{"compound": "Sr3Mg2As4", "space_group": "C2/m", "method": "HSE06 hybrid DFT", "computed Eg (direct) [eV]": 0.09, "computed band gap including spin-orbit coupling [eV]": 0.00}
{"compound": "InBiO4", "space_group": "Cmmm, #65", "system": "+1.5% biaxial strain in the (001) plane, other dimensions held", "method": "r2SCAN meta-GGA", "lowest zone-center optical phonon frequency (negative if imaginary) [1/cm]": 97.46}
{"compound": "MnSbS2Cl", "space_group": "Pnma, #62", "method": "r²SCAN+rVV10", "pressure coefficient of the band gap dE_g/dP [meV/GPa]": 1.6, "computed volume deformation potential of the band gap aV [eV]": -0.07, "computed aV (lowest direct gap) [eV]": 0.88, "relative change in magnetic moment per unit volumetric strain, (dM/M)/(dV/V)": 0.11, "bulk modulus −V(∂P/∂V) [GPa]": 41.6}
{"compound": "BiSiSe3(0001)", "space_group": "R-3, #148", "method": "r²SCAN+rVV10", "surface ionization energy [eV]": 5.75}
{"compound": "RhSn2", "space_group": "Fm-3m", "method": "PET-MAD-S 1.6 (machine-learned potential)", "bulk modulus [GPa]": 98}
{"compound": "Ta5Ge3(101)", "space_group": "I4/mcm, #140", "system": "half a plane of Ta termination above Ge, Ta, Ge, Ta, Ge and 3 Ta", "method": "r2SCAN meta-GGA", "surface energy σ [J/m^2]": 2.34}
{"compound": "HfMo2", "space_group": "Fd-3m, #227", "method": "DFT (PBEsol)", "average DOS within approximately ±0.2 eV of the Fermi level [states/eV per atom]": 0.519}
{"compound": "TiNbSi2As2", "space_group": "P4mm, #99", "method": "r2SCAN meta-GGA", "C11 [GPa]": 278, "C12 [GPa]": 92.9, "C13 [GPa]": 71.7, "C33 [GPa]": 304, "C44 [GPa]": 85.2, "C66 [GPa]": 145}
{"compound": "GdRh5", "space_group": "P6/mmm", "method": "r2SCAN meta-GGA", "interband ε2 at 0.5 eV": 124, "interband ε2 at 0.75 eV": 80, "interband ε2 at 1 eV": 53, "interband ε2 at 1.25 eV": 36, "interband ε2 at 1.5 eV": 34, "interband ε2 at 2 eV": 22}
{"compound": "MgMnSn", "space_group": "P4/nmm, #129", "method": "DFT-LDA", "average DOS within approximately ±0.4 eV of the Fermi level [states/eV per atom]": 0.805, "DOS spin polarization near EF [%]": -26.31, "largest on-site spin moment [μ_B]": 3.059}
{"compound": "Pd2AuAl3", "space_group": "P4/mmm, #123", "method": "r2SCAN meta-GGA", "interband ε2 at 3 eV": 11, "interband ε2 at 5 eV": 4.9}
{"compound": "CsBr2Cl4", "space_group": "I-42d, #122", "method": "r²SCAN+rVV10", "average volume per atom [Å³/atom]": 32.0}